Calculated properties

K2PbBr4 (Cmmm) was studied in r²SCAN+rVV10, where its VBM-referenced center of mass of the occupied Br 4p partial DOS equals -1.34 eV.

Within PET-OMAD-S (machine-learned potential), Cu2PdZn4 (I4/mmm) is found to have a lowest zone-centre optic mode frequency (negative when imaginary) of 53.54 cm^-1.

Within RPA@r²SCAN, ordered GaP0.5As0.5 (P4/mmm) is found to have a formation enthalpy of -0.01 eV per atom.

Ba2BeN2 (I4/mmm) (uniaxially strained by +1.5% along [100]) was studied in HSE06, where its calculated energy gap equals 1.57 eV.

Mg2IrCu (P4/mmm) was studied in r2SCAN, where its volume equals 14.9 Å³ per atom.

A Pb_V center in scheelite-type LuVO4 (I4_1/a) (site fraction 1/4) was studied in r²SCAN+rVV10, where its net magnetic moment of the simulation cell (spin only) equals 1 μB and its maximum atom-resolved spin moment equals 0.185 μB.

Mn2PtO6 (P321) was studied in r²SCAN+U, where its effective valence band density of states (300 K) equals 3.7e+20 cm⁻³, its energy separation to the next valence band of the same spin equals 0.03 eV and its absolute VBM↑–VBM↓ separation equals 0.03 eV.

amorphous Ge10Sb25Se55S10 (at.%) was studied in r²SCAN+rVV10 (remark: a learned potential made the glass), where its harmonic specific heat at 100 K equals 0.209 J/(g K), its harmonic specific heat at 150 K equals 0.247 J/(g K), its harmonic specific heat at 200 K equals 0.265 J/(g K), its harmonic specific heat at 250 K equals 0.275 J/(g K), its harmonic specific heat at 300 K equals 0.281 J/(g K) and its harmonic specific heat at 400 K equals 0.287 J/(g K).

Within r²SCAN+D3(BJ), TiMo2S2Se4 (P3m1) (uniaxially strained by -3% along [1-100]) is found to have a lattice constant a of 3.245 Å, a unit-cell edge length c of 19.51 Å, a mass per unit volume of 5.676 g/cm³, a mean NN distance of 2.471 Å, a shortest bond length from S to its first coordination sphere of 2.406 Å and a distance from sulfur to the furthest atom in its first coordination sphere of 2.427 Å.

SrPS4 (P-1) was studied in r²SCAN+rVV10, where its second-order elastic constant C11 equals 37.0 GPa, its second-order elastic constant C12 equals 18.0 GPa, its second-order elastic constant C13 equals 20.5 GPa, its second-order elastic constant C22 equals 45.0 GPa, its second-order elastic constant C23 equals 16.5 GPa and its second-order elastic constant C33 equals 53.6 GPa.

A Sn_Se center (site 2 of 2) in 4Hb-TaSe2 (P6_3/mmc) (site fraction 1/24) was studied in optB88-vdW, where its density of states within about 0.4 eV of the Fermi energy equals 0.563 states/eV per atom.

Within r²SCAN + spin-orbit coupling, AgAuTe (C2/m) (remark: The undoped crystal's own electrons and holes change the coefficient by 10 μV/K or more up to 10²¹ per cm³ at 300 K, up to 10²¹ at 600 K and up to 10²¹ at 900 K, and the second set's often at heavier doping and lower temperature too. Those values hang on the overlap, and on giving electrons and holes the same relaxation time. r2SCAN can close a real gap. HSE06 gives these bands no gap) is found to have an intrinsic Seebeck coefficient at 300 K of 8 uV/K, an intrinsic Seebeck coefficient at 600 K of 15 uV/K and an intrinsic Seebeck coefficient at 900 K of 19 uV/K.